Computed values

trigonal PuCuSbH [P3m1]; DFT (r2SCAN); total spin moment per formula unit 0.00 μB
orthorhombic intermetallic CoNiAl2 [Cmcm]; DFT (PBEsol); magnetic moment 0.00 μB per formula unit
VHfS4 [P2/m]; r²SCAN+rVV10; total spin moment per formula unit 1.02 μB
half-Heusler MnPdTe; DFT (r2SCAN); total spin moment per formula unit 0.00 μB
CsIrS2 [R-3m]; r²SCAN+rVV10; net magnetic moment 0.00 μB per formula unit
ZnInAlS4 [I-4]; r²SCAN+rVV10; total magnetic moment 0.00 μB per formula unit
monoclinic molybdenum boride Mo7B2 [C2/m]; DFT (r2SCAN); net moment per formula unit 0.00 μB
Cu3OF4 [C2/c]; hybrid DFT (HSE06); net magnetic moment 0.00 μB per formula unit
Ga2(HPO3)3 [Pm]; DFT (PBE); magnetic moment 0.00 μB per formula unit
monoclinic niobium manganese silicide Nb2Mn2Si [C2/m]; DFT (r2SCAN) (remark: the magnetic order is undecided); magnetic moment per formula unit 0.00 μB
trigonal intermetallic Co3Ni4Sn4 [P3m1]; DFT (PBEsol); magnetic moment 0.30 μB per formula unit
InTaW8Se6S12 [P63/mmc]; r²SCAN+rVV10; M_tot 0.00 μB per formula unit
monoclinic cadmium vanadium oxide Cd2V2O7 [C2/m]; DFT (r2SCAN); total spin moment 0.00 μB per formula unit
FeTa3O2 [Cmcm]; DFT (PBE); total magnetic moment 0.00 μB per formula unit
rhombohedral rubidium praseodymium sulfide RbPrS2 [R-3m]; DFT (r2SCAN) (remark: other calculations of this phase find no net moment); magnetic moment 2.0 μB per formula unit
triclinic manganese aluminum chromium oxide MnAl4Cr3O12 [P-1]; r²SCAN+U; magnetic moment 0.00 μB/formula unit
rhombohedral barium molybdenum fluoride BaMoF6 [R-3]; MS-B86bl; total spin moment 2.0 μB/formula unit
hexagonal intermetallic SrMg2Cd3 [P6/mmm]; DFT (r2SCAN); magnetic moment 0.00 μB per formula unit
tetragonal strontium platinum silicide SrPt2Si2 [P4/nmm]; DFT (r2SCAN); M_tot 0.00 μB per formula unit
tetragonal intermetallic TaTiCo6 [P4/mmm]; DFT (PBE) (remark: doubtful; another spin order may be lower); magnetic moment 4.32 μB/formula unit
Gd6FeSb2 [P-62m]; DFT (PBE); total magnetic moment per formula unit 44.23 μB
TaZrCrRu [P4mm]; hybrid DFT (HSE06) (remark: another spin order may be lower); total spin moment per formula unit 0.89 μB
hexagonal intermetallic Gd2Au2GaBi [P-6m2]; PBE+U (remark: another spin order may be lower); total magnetic moment 14.96 μB/formula unit
Nb5Co3 [P4/mmm]; DFT (r2SCAN); magnetic moment 4.66 μB per formula unit
orthorhombic nickel platinum boride Ni12Pt12B [Fmmm]; DFT (r2SCAN); M_tot 14.26 μB per formula unit
orthorhombic CoMoTeO6 [P21212]; r²SCAN+U+rVV10; net magnetic moment 0.00 μB/formula unit
orthorhombic CaIrO3F [Pbcn]; DFT (r2SCAN); net moment per formula unit 0.00 μB
rock salt PuTe; DFT (PBEsol) (remark: other calculations of this phase find no net moment); total magnetic moment 5.81 μB/formula unit
CoSn3F3 [Pm-3m]; r²SCAN+rVV10; total spin moment 0.00 μB/formula unit
trigonal lithium zinc scandium nitride LiZnScN2 [P3m1]; r²SCAN+rVV10; total spin moment 0.00 μB/formula unit
Si6B2As4O21 [P3]; DFT (r2SCAN); magnetic moment per formula unit 0.00 μB
tetragonal barium copper sulfide BaCu2S2 [I41/amd]; r²SCANh; net moment 0.00 μB/formula unit